With r2SCAN, we obtain for HfTiN in P3m1 a unit cell volume of 41.94 Å³ and a number of formula units Z of 1.

Calculations on MoWAl₄ in Cmmm with HSE06 yield a unit cell volume of 182.2 Å³ and a number of formula units Z of 2.

Calculations on Ta₂Nb₅ in C2/m with r2SCAN yield a unit cell volume (14 atoms) of 252.4 Å³.

Calculations on CoScTe in F4̄3m with r2SCAN yield a unit cell volume (12 atoms) of 218.0 Å³.